{"compound": "Al4C4Si", "space_group": "Pnma, no. 62", "system": "temperature: 300", "method": "Boltzmann equation in r²SCAN", "mean lattice thermal conductivity at 300 K by the Boltzmann equation in r2SCAN [W/(m K)]": 17.77, "lattice thermal conductivity in its worst direction at 300 K by the Boltzmann equation in r2SCAN [W/(m K)]": 16.55, "ratio of the best direction's lattice thermal conductivity to the worst's at 300 K by the Boltzmann equation in r2SCAN": 1.13, "mean width of the phonons, as a share of their frequency, in r2SCAN at 300 K [%]": 1.8, "share of the lattice thermal conductivity that is tunnelling between modes in r2SCAN at 300 K [%]": 4.29}